At the r2SCAN+D4 level, orthorhombic TeSCl8 (space group Fmm2) shows a volume of the unit cell (80 atoms) of 2276 Å³ and a volume per atom of 28.45 Å³. According to MACE-MPA-0 (machine-learned potential), triclinic SrBi2HfS5O (space group P1) has a unit cell volume of 256.3 Å³, a number of atoms in the cell of 10 and a volume per atom of 25.63 Å³. According to r2SCANh, Rb2NbOCl5 (space group I4mm) has a unit cell volume (18 atoms) of 499.9 Å³ and a volume per atom of 27.77 Å³. According to DFT (PBEsol), tetragonal Pd8CuNiIn6 (space group I4/mmm) has a conventional cell volume (32 atoms) of 509.7 Å³. According to MACE-MPA-0 (machine-learned potential), MgZn2In2O6 (space group R3m) has a unit cell volume (hexagonal axes, 33 atoms) of 437.0 Å³. At the DFT (PBEsol) level, orthorhombic Hf2SnGeO8 (space group Cmmm) shows a cell volume of 278.2 Å³ and a number of formula units Z of 2. At the PET-OMAD-S (machine-learned potential) level, CaMg2Bi2 (space group P-3m1) shows a unit-cell volume of 147.2 Å³ and a number of atoms in the cell of 5. According to DFT (r2SCAN), tetragonal Pb2HfTiO6 (space group I4mm) has a volume of the conventional unit cell of 267.6 Å³, a number of formula units Z of 2 and a volume per atom of 13.38 Å³. At the SevenNet-l3i5 (machine-learned potential) level, tetragonal KNaMnF4 (space group I4mm) shows a volume of the conventional unit cell of 227.6 Å³, a number of formula units Z of 2 and a volume per atom of 16.26 Å³. At the r2SCAN+rVV10 level, monoclinic LaNbF7 (space group P21) shows a unit cell volume of 296.5 Å³ and a number of atoms in the cell of 18. At the hybrid DFT (HSE06) level, SrHfIrAl (space group F-43m) shows a unit cell volume (Z = 4) of 304.2 Å³. According to hybrid DFT (HSE06), MAX-phase Zr2GaC has a unit cell volume (8 atoms) of 135.3 Å³ and a volume per atom of 16.91 Å³. At the WC level, calcite calcium carbonate (space group R-3c) shows a volume of the conventional unit cell (hexagonal axes) of 364.8 Å³ and a number of formula units Z of 6. At the DFT (r2SCAN) level, hexagonal Ho2RhSi3 (space group P63/mmc) shows a unit cell volume of 447.4 Å³, a number of formula units Z of 4 and a volume per atom of 18.64 Å³. At the rev-vdW-DF2 level, CsHoZnTe3 (space group Cmcm) shows a unit cell volume (Z = 4) of 845.3 Å³. According to DFT-LDA, Zn2SnSiAs3P (space group P1) has a unit cell volume of 174.6 Å³ and a number of formula units Z of 1. According to DFT (PBEsol), hexagonal Fe3PbSi2 (space group P-6m2) has a cell volume V (Z = 1) of 88.55 Å³. At the GFN1-xTB (tight binding) level, orthorhombic Si2CN4 (space group Aea2) shows a unit cell volume (Z = 4) of 400.9 Å³. According to PET-OMAD-S+D3(BJ) (machine-learned potential), monoclinic Al4As3Sb (space group Cm) has a conventional cell volume of 377.9 Å³, a number of formula units Z of 2 and a volume per atom of 23.62 Å³. At the r2SCAN+rVV10 level, monoclinic Sn2GeO4 (space group P21) shows a unit cell volume (Z = 2) of 213.5 Å³. According to WC, α-manganese selenide (space group Fm-3m) (remark: not the ground state) has a unit cell volume of 144.8 Å³ and a number of formula units Z of 4. According to r2SCAN+rVV10, orthorhombic NbV2Se3 (space group Cmcm) has a cell volume of 445.2 Å³ and a number of formula units Z of 4. According to DFT (PBE), CuAu-I ordered InGaAs2 (space group P-4m2) has a unit cell volume of 106.5 Å³ and a number of formula units Z of 1. At the PET-OMAD-S (machine-learned potential) level, orthorhombic ZrPtSi (space group Pnma) shows a unit cell volume (Z = 4) of 192.6 Å³. According to MACE-MPA-0+D3(BJ) (machine-learned potential), NaTaO3 (space group R-3) has a unit cell volume (hexagonal axes, 30 atoms) of 388.9 Å³ and a volume per atom of 12.96 Å³. At the N12 level, tetragonal Sc2IrCo (space group P4/mmm) shows a unit cell volume (4 atoms) of 62.09 Å³. At the hybrid DFT (HSE06) level, orthorhombic Sr2PtZn (space group Amm2) shows a volume of the conventional unit cell (Z = 2) of 234.6 Å³. At the DFT (r2SCAN) level, rhombohedral ZrTi2NbN4 (space group R3m) shows a volume of the unit cell (hexagonal axes, Z = 3) of 250.4 Å³. According to LAK, alpha-titanium (space group P63/mmc) has a unit cell volume (2 atoms) of 36.10 Å³. According to DFT (r2SCAN), orthorhombic Mn2Fe3Pt2Ni (space group Pmm2) (remark: not the ground state) has a unit cell volume of 108.6 Å³ and a number of atoms in the cell of 8. At the DFT (r2SCAN) level, orthorhombic LuCoNi2B2 (space group Cmmm) shows a cell volume of 127.0 Å³, a number of formula units Z of 2 and a volume per atom of 10.58 Å³. At the PBE+U level, orthorhombic Ho2Eu2C5 (space group Pbam) shows a unit-cell volume (Z = 2) of 321.1 Å³.